Simulation summary

CdSb4Se7 in P-3m1, no. 164; r²SCAN+rVV10; mean Bader effective charge QB of Cd: 0.85 e; mean Bader effective charge QB of Sb: 0.99 e; mean Bader effective charge QB of Se: -0.69 e
Ti2Ta4C3S3 in C2/c, no. 15; r2SCAN; mean Bader effective charge QB of Ti: 1.59 e; mean Bader effective charge QB of Ta: 1.70 e; mean Bader effective charge QB of C: -2.02 e; mean Bader effective charge QB of S: -1.31 e
Na2PbMgF6 in R3; r2SCAN; mean Bader effective charge QB of Na: 0.90 e; mean Bader effective charge QB of Pb: 1.59 e; mean Bader effective charge QB of Mg: 1.79 e; mean Bader effective charge QB of F: -0.86 e
Li4BeH6 in Cc, no. 9; r2SCAN; mean Bader effective charge QB of Li: 0.88 e; mean Bader effective charge QB of Be: 1.62 e; mean Bader effective charge QB of H: -0.86 e
Rb2SnTeS2 in C2/m, no. 12; r²SCAN+rVV10; mean Bader effective charge QB of Rb: 0.82 e; mean Bader effective charge QB of Sn: 1.32 e; mean Bader effective charge QB of Te: -0.82 e; mean Bader effective charge QB of S: -1.07 e
BaAu2Ge2 in P4/nmm, no. 129; r2SCAN; mean Bader effective charge QB of Ba: 1.32 e; mean Bader effective charge QB of Au: -0.77 e; mean Bader effective charge QB of Ge: 0.11 e
Y2PtCu3Ga4 in P-4m2, no. 115; r2SCAN; mean Bader effective charge QB of Y: 1.75 e; mean Bader effective charge QB of Pt: -1.34 e; mean Bader effective charge QB of Cu: -0.57 e; mean Bader effective charge QB of Ga: -0.11 e
NbMoS4 in Pm, no. 6; r²SCAN+rVV10; mean Bader effective charge QB of Nb: 1.74 e; mean Bader effective charge QB of Mo: 1.31 e; mean Bader effective charge QB of S: -0.76 e
CaAcRhZn in Amm2, no. 38; r2SCAN; mean Bader effective charge QB of Ca: 1.32 e; mean Bader effective charge QB of Ac: 1.33 e; mean Bader effective charge QB of Rh: -1.71 e; mean Bader effective charge QB of Zn: -0.94 e
Tl3LaCe2Se6 in C2/m; r²SCAN+rVV10; mean Bader effective charge QB of Tl: 0.56 e; mean Bader effective charge QB of La: 1.83 e; mean Bader effective charge QB of Ce: 1.79 e; mean Bader effective charge QB of Se: -1.18 e
Rb3SrNp2O9 in P3m1, no. 156; r²SCAN+U; mean Bader effective charge QB of Rb: 0.86 e; mean Bader effective charge QB of Sr: 1.64 e; mean Bader effective charge QB of Np: 2.86 e; mean Bader effective charge QB of O: -1.10 e
ordered Ba0.25Sr0.75 in P4/mmm, no. 123; r2SCAN; mean Bader effective charge QB of Ba: 0.28 e; mean Bader effective charge QB of Sr: -0.09 e